DFT results

| Compound | Symmetry | Method | Remark | Piezoelectric constant e21 [C/m²] | Piezoelectric constant e22 [C/m²] | Piezoelectric constant e23 [C/m²] | Piezoelectric constant e24 [C/m²] | Piezoelectric constant e25 [C/m²] | Piezoelectric constant e26 [C/m²] |
|---|---|---|---|---|---|---|---|---|---|
| Gd3Y5O12 | P1 | r2SCAN and HSE06 | signs depend on the cell's orientation | 0.01 | 0.01 | 0.00 | 0.00 | 0.00 | 0.01 |